crystal	case	method	remark	electron barrier change due to interface doping, Φ<sub>Bn</sub>(doped) − Φ<sub>Bn</sub>(clean) [eV]
Zr in place of Ti at the interface of C54-TiSi2(311) on Si(111)	1.3×10¹⁴ per cm²	r²SCAN	an idealized interface; this method failed its lab check	0.00